| formula | space group | method | result |
|---|---|---|---|
| Cs₂TlI₃ | Immm, No. 71 | r²SCAN | conventional cell volume 643.7 Å³; number of formula units Z 2; volume per atom 53.64 Å³ |
| TiMoN | P31m, No. 157 | PET-OMat-S (machine-learned potential) | conventional cell volume 109.6 Å³; number of formula units Z 3 |
| Cu₆TaVSe₈ | P4̄m2, No. 115 | LDA+U | conventional cell volume 333.5 Å³; number of formula units Z 1; volume per atom 20.84 Å³ |
| AlPSSe3 | P1 | r2SCAN+D3(BJ) | conventional cell volume (6 atoms) 149.2 Å³ |
| 3R β-CuCNS | - | HSE | conventional cell volume (hexagonal axes, Z = 3) 216.8 Å³ |
| Mo₃Pt₅ | P4/mmm, No. 123 | optB88-vdW | conventional cell volume 124.5 Å³; number of formula units Z 1; volume per atom 15.57 Å³ |
| Ni₆AlBi | Pmm2, No. 25 | MACE-MPA-0 (machine-learned potential) | conventional cell volume 101.0 Å³; number of formula units Z 1 |
| K₂Pb(SeO₃)₂ | R3̄m, No. 166 | r²SCAN | conventional cell volume (hexagonal axes, 33 atoms) 593.7 Å³ |
| CdPbSeTe | P3m1 | GGA-PBEsol | conventional cell volume (8 atoms) 286.5 Å³ |
| anatase TiO₂ | I4₁/amd, No. 141 | r²SCAN | conventional cell volume (Z = 4) 137.5 Å³ |
| Fe₂NiSi | Imm2, No. 44 | HSE12 | conventional cell volume 90.48 Å³; number of atoms in the cell 8; volume per atom 11.31 Å³ |
| BaAgBiSe₃ | P2₁/m, No. 11 | HISS | conventional cell volume 348.7 Å³; number of formula units Z 2 |
| VO2 | Cmcm | r2SCAN+U | conventional cell volume 285.1 Å³; number of formula units Z 8 |
| Ag₈Zn₄Sc₃NbF₂₈ | P1, No. 1 | r²SCAN | conventional cell volume 609.4 Å³; number of formula units Z 1 |
| NiSn₂ | Fm3̄m, No. 225 | r²SCAN | conventional cell volume (Z = 4) 240.8 Å³ |
| ThPdSi | I4₁md, No. 109 | r²SCAN | conventional cell volume (12 atoms) 256.6 Å³; volume per atom 21.38 Å³ |
| Mg4Be6O(PO4)6 | P23 | r²SCAN | conventional cell volume (41 atoms) 496.9 Å³ |
| Lu4AuCu2Ga | R-3m | SOGGA | conventional cell volume (hexagonal axes) 472.1 Å³; number of formula units Z 3; volume per atom 19.67 Å³ |
| Ta₂NiTe₂ | C2/m, No. 12 | r2SCAN+rVV10 | conventional cell volume (Z = 8) 936.4 Å³ |
| BeZnO2 | C2/m | GGA-PBEsol | conventional cell volume (Z = 6) 245.5 Å³; volume per atom 10.23 Å³ |
| Fe₇Al | Im3̄m, No. 229 | r²SCAN | conventional cell volume (16 atoms) 190.6 Å³ |
| SeO₂ | Pmc2₁, No. 26 | MACE-MPA-0+D3(BJ) (machine-learned potential) | conventional cell volume 177.6 Å³; number of formula units Z 4 |
| AlSiTe₃ | P3̄1m, No. 162 | r2SCAN+rVV10 | conventional cell volume (10 atoms) 292.6 Å³; volume per atom 29.26 Å³ |
| Ge₂InSbTe₅ | R3m, No. 160 | rev-vdW-DF2 | conventional cell volume (hexagonal axes) 813.5 Å³; number of formula units Z 3 |